Simulation summary

| Crystal | Symmetry | System | Theory | Remark | Result | measured |
|---|---|---|---|---|---|---|
| Ba3Fe2WO9 | P-3m1 | - | r2SCAN+U | - | vibrational entropy (50 K) 24 J/(mol K); vibrational entropy (100 K) 93 J/(mol K); vibrational entropy (200 K) 231 J/(mol K); vibrational entropy (298 K) 344 J/(mol K); vibrational entropy (600 K) 576 J/(mol K); vibrational entropy (1000 K) 760 J/(mol K) | - |
| YPtAl6 | P4/mmm | - | r2SCAN | - | energy above hull 58 meV/atom; cohesive energy 4.50 eV/atom; states at Fermi level 0.20 per eV per atom; unenhanced Sommerfeld coefficient 3.84 mJ/(mol K²); density 4.92 g/cm³; formation energy with spin-orbit coupling -0.580 eV/atom | - |
| Cr₂V₄Se₉ | #15 | - | r2SCAN | - | energy above hull 44 meV/atom; cohesive energy 4.14 eV/atom; states at Fermi level 0.31 per eV per atom; unenhanced Sommerfeld coefficient 10.9 mJ/(mol K²); density 5.61 g/cm³ | - |
| Sr₂Ir₄AlGe₃ | #115 | - | r2SCAN | - | energy above hull 57 meV/atom; cohesive energy 5.45 eV/atom; states at Fermi level 0.38 per eV per atom; unenhanced Sommerfeld coefficient 9.1 mJ/(mol K²); density 10.54 g/cm³; formation energy with spin-orbit coupling -0.697 eV/atom | - |
| CaPdZnSn₂ | #119 | - | r2SCAN | - | energy above hull 82 meV/atom; cohesive energy 3.33 eV/atom; states at Fermi level 0.36 per eV per atom; unenhanced Sommerfeld coefficient 4.25 mJ/(mol K²); density 6.55 g/cm³; formation energy with spin-orbit coupling -0.492 eV/atom | - |
| K₅(CN₂)₃ | #229 | - | r2SCAN | - | energy above hull 67 meV/atom; cohesive energy 4.46 eV/atom; states at Fermi level 0.82 per eV per atom; unenhanced Sommerfeld coefficient 27.2 mJ/(mol K²); density 2.08 g/cm³ | - |
| NaLi₂CrO₄ | #121 | pressure: 7.5 GPa | PBEsol+DMFT | - | electronic heat capacity coefficient γ 61.616 mJ/(mol K²) | - |
| Sc₃BC₃ | #63 | - | r2SCAN | - | energy above hull 0.0 meV/atom; cohesive energy 6.55 eV/atom; states at Fermi level 0.17 per eV per atom; unenhanced Sommerfeld coefficient 2.73 mJ/(mol K²); density 3.50 g/cm³ | - |
| AsS₂ | #5 | - | r2SCAN+rVV10 | - | vibrational entropy (50 K) 13.2 J/(mol K); vibrational entropy (100 K) 33.9 J/(mol K); vibrational entropy (200 K) 69.0 J/(mol K); vibrational entropy (298 K) 94.5 J/(mol K); vibrational entropy (600 K) 143.7 J/(mol K); vibrational entropy (1000 K) 181.2 J/(mol K) | - |
| V₄MoC₄ | #87 | - | PBEsol+DMFT | - | electronic heat capacity coefficient γ 12.780 mJ/(mol K²) | - |
| La₃GeC | #26 | - | r2SCAN | - | energy above hull 90 meV/atom; cohesive energy 5.16 eV/atom; states at Fermi level 0.68 per eV per atom; unenhanced Sommerfeld coefficient 8.00 mJ/(mol K²); density 6.18 g/cm³ | - |
| CePd₃In₂ | #62 | - | r2SCAN | - | energy above hull 0.0 meV/atom; cohesive energy 4.28 eV/atom; states at Fermi level 0.44 per eV per atom; unenhanced Sommerfeld coefficient 6.24 mJ/(mol K²); density 9.63 g/cm³ | - |
| Ti₂S | #164 | - | PET-OMAD-S (machine-learned potential) | - | entropy at 298.15 K 68.46 J/(mol K) | - |
| BaBiO₂Cl | #63 | - | r2SCAN | - | isochoric heat capacity (50 K) 40.5 J/(mol K); isochoric heat capacity (100 K) 70.0 J/(mol K); isochoric heat capacity (200 K) 98.5 J/(mol K); isochoric heat capacity (298 K) 110.5 J/(mol K); isochoric heat capacity (600 K) 120.5 J/(mol K); isochoric heat capacity (1000 K) 123.0 J/(mol K) | - |
| Rh₃VS₄ | #215 | - | r2SCAN | - | vibrational entropy (50 K) 35.2 J/(mol K); vibrational entropy (100 K) 81.6 J/(mol K); vibrational entropy (200 K) 166.4 J/(mol K); vibrational entropy (298 K) 232.0 J/(mol K); vibrational entropy (600 K) 361.6 J/(mol K); vibrational entropy (1000 K) 461.6 J/(mol K) | - |
| B19 TiAu (100) | #51 | t_film = 13.8 Å | PBEsol+DMFT | - | electronic heat capacity coefficient γ 14.024 mJ/(mol K²) | - |
| Pd5As | C2/m | - | r2SCAN | - | energy above hull 0.0 meV/atom; cohesive energy 4.17 eV/atom; states at Fermi level 0.49 per eV per atom; unenhanced Sommerfeld coefficient 6.96 mJ/(mol K²); density 11.12 g/cm³ | Pd5As (monoclinic): density = 11.33 g/cm³ (single crystal, measured density) |
| Sc2CF2 | R-3m | - | r2SCAN+rVV10 | - | vibrational entropy (50 K) 2.5 J/(mol K); vibrational entropy (100 K) 16.0 J/(mol K); vibrational entropy (200 K) 56.5 J/(mol K); vibrational entropy (298 K) 92.5 J/(mol K); vibrational entropy (600 K) 169.5 J/(mol K); vibrational entropy (1000 K) 231.0 J/(mol K) | - |
| InAl₂P₂Sb | #44 | - | PET-OMAD-S (machine-learned potential) | - | lowest optical phonon at the zone centre (negative if imaginary) 67.28 cm⁻¹; mean linear thermal expansion coefficient at 300 K 4.212 10⁻⁶/K; mean Grüneisen parameter at 300 K 0.543; heat capacity at constant pressure at 300 K 132.84 J/(mol K); entropy at 298.15 K 176.04 J/(mol K) | - |
| SrGa₂ (strontium digallide) | #191 | - | r2SCAN, harmonic | - | ratio of the lowest phonon gap's upper edge to its lower (1 if there is no gap) by r2SCAN 1; zero-point energy by r2SCAN 23.2 meV per atom; vibrational entropy at 298 K by r2SCAN 120.3 J/(mol K) | - |
| a-Si₁₇.₅Al₁₁.₇B₇.₃O₆₃.₅ | - | - | r2SCAN+rVV10 | a learned potential made the glass | vibrational entropy at 300 K 1.67 k_B per atom; zero-point energy 105 meV/atom | - |
| Y₂ZrIr₄Ge₃ | #115 | - | r2SCAN | - | energy above hull 53 meV/atom; cohesive energy 6.32 eV/atom; states at Fermi level 0.41 per eV per atom; unenhanced Sommerfeld coefficient 9.6 mJ/(mol K²); density 11.28 g/cm³; formation energy with spin-orbit coupling -0.898 eV/atom | - |
| Ca2HfVN4 | P2/m | on the lattice of Ca2HfTaN4 | PBEsol+DMFT | - | electronic heat capacity coefficient γ 18.336 mJ/(mol K²) | - |
| YbB₁₂ (ytterbium dodecaboride) | #225 | - | r2SCAN | - | energy above hull 33 meV/atom; cohesive energy 6.10 eV/atom; states at Fermi level 0.26 per eV per atom; unenhanced Sommerfeld coefficient 8.1 mJ/(mol K²); density 4.84 g/cm³; formation energy with spin-orbit coupling -0.238 eV/atom | Sommerfeld coefficient = 63 mJ/(mol K²) (field-induced Kondo metal state at 55 T, interpolated in field, approximate; insulating at zero field, pulsed-field specific heat), density = 4.824 g/cm³ (UB12 type) |
| SrScZrN₃ | #44 | - | PET-MAD, harmonic, on a structure that the potential relaxed and DFT didn't | - | ratio of the lowest phonon gap's upper edge to its lower (1 if there is no gap) by a learned potential 1; zero-point energy by a learned potential 59.7 meV per atom; vibrational entropy at 298 K by a learned potential 130.2 J/(mol K) | - |
| MnCoSn₄ | #87 | - | r2SCAN | - | energy above hull 136 meV/atom; cohesive energy 3.43 eV/atom; states at Fermi level 0.22 per eV per atom; unenhanced Sommerfeld coefficient 3.06 mJ/(mol K²); density 8.06 g/cm³; formation energy with spin-orbit coupling 0.072 eV/atom | - |
| Pd₅Au₆ | #65 | - | r2SCAN | - | energy above hull 97 meV/atom; cohesive energy 3.74 eV/atom; states at Fermi level 0.55 per eV per atom; unenhanced Sommerfeld coefficient 14.2 mJ/(mol K²); density 15.06 g/cm³; formation energy with spin-orbit coupling -0.015 eV/atom | - |
| ordered SnTe₀.₈Se₀.₂ | #139 | - | r2SCAN+rVV10 | - | energy above hull 24 meV/atom; cohesive energy 3.30 eV/atom; states at Fermi level 0.02 per eV per atom; unenhanced Sommerfeld coefficient 0.10 mJ/(mol K²); density 6.38 g/cm³; formation energy with spin-orbit coupling -0.286 eV/atom | - |
| a-Si–B–Ca–O–N (33.5 at.% Si, 6 at.% B, 3.4 at.% Ca, 12.6 at.% O and 44.5 at.% N) | - | - | r2SCAN+rVV10 | a learned potential made the glass | vibrational entropy at 300 K 1.31 k_B per atom; zero-point energy 111 meV/atom | - |
| Hf₂ZrPdCu₂Al₃ | #38 | - | r2SCAN | - | energy above hull 0.0 meV/atom; cohesive energy 5.15 eV/atom; states at Fermi level 0.39 per eV per atom; unenhanced Sommerfeld coefficient 8.19 mJ/(mol K²); density 8.47 g/cm³; formation energy with spin-orbit coupling -0.590 eV/atom | - |
| BaCo₆As₄ | #139 | - | r2SCAN | - | energy above hull 100 meV/atom; cohesive energy 4.07 eV/atom; states at Fermi level 0.43 per eV per atom; unenhanced Sommerfeld coefficient 11.2 mJ/(mol K²); density 7.67 g/cm³ | - |
| BaDy2O4 | Pnma | - | r2SCAN | - | vibrational entropy (50 K) 15.4 J/(mol K); vibrational entropy (100 K) 52.5 J/(mol K); vibrational entropy (200 K) 123.2 J/(mol K); vibrational entropy (298 K) 178.5 J/(mol K); vibrational entropy (600 K) 289.8 J/(mol K); vibrational entropy (1000 K) 376.6 J/(mol K) | - |